Simulation summary

C2 N2 O5 Ti2 (P-1)
functional: r²SCAN+D4
total spin moment: 0.00 μB/formula unit